HSE06 run on rhombohedral BaReF6 (R-3m) finished: unit cell volume (hexagonal axes, Z = 3) = 365.9 Å³
r²SCAN run on monoclinic K3Cu2Au11 (C2/m) finished: unit cell volume (96 atoms) = 1980 Å³, volume per atom = 20.63 Å³
PET-OMAD-S (machine-learned potential) run on GePb5C5Sn (Cm) finished: unit cell volume (Z = 2) = 473.3 Å³
PBEsol run on tetragonal TiIr finished: conventional cell volume = 29.18 Å³, number of atoms in the cell = 2
MACE-MPA-0 (machine-learned potential) run on hexagonal CaIn2SbP (P63mc) finished: volume of the unit cell (Z = 2) = 291.9 Å³
PET-OMAD-S (machine-learned potential) run on tetragonal LaYAl4 (I-4m2) finished: cell volume = 248.5 Å³, number of formula units Z = 2
PBEsol run on Lu2Y2GaN5 (R-3m) finished: cell volume (hexagonal axes, 30 atoms) = 384.4 Å³
TM run on HfPdCuSi2 (I-4m2) finished: volume of the conventional unit cell = 145.7 Å³, number of atoms in the cell = 10
r2SCANh run on monoclinic BaW3O10 (P21/c) finished: unit cell volume (56 atoms) = 782.9 Å³, volume per atom = 13.98 Å³
WC run on tetragonal TaTiAl2 (I4/mmm) finished: cell volume V (Z = 2) = 128.3 Å³, volume per atom = 16.04 Å³
GFN1-xTB (tight binding) run on monoclinic TaSi3C4 (Cm) finished: volume of the conventional unit cell = 180.3 Å³, number of formula units Z = 2, volume per atom = 11.27 Å³
LDA run on rhombohedral In2GaAlP4 (R3m) finished: cell volume V (hexagonal axes) = 541.5 Å³, number of formula units Z = 3
MACE-MPA-0 (machine-learned potential) run on triclinic Ag4Al4S5O3 (P1) finished: volume of the conventional unit cell = 300.7 Å³, number of atoms in the cell = 16
r2SCAN+rVV10 run on tetragonal Sr2GaNbO6 (I4/m) finished: volume of the unit cell (Z = 2) = 243.2 Å³
r²SCAN run on maleevite (BaSi2B2O8) finished: unit cell volume (Z = 4) = 606.8 Å³, volume per atom = 11.67 Å³
PBE+D2 run on cubic SiO2 (silicon dioxide) (Fd-3m) finished: unit-cell volume (Z = 8) = 414.9 Å³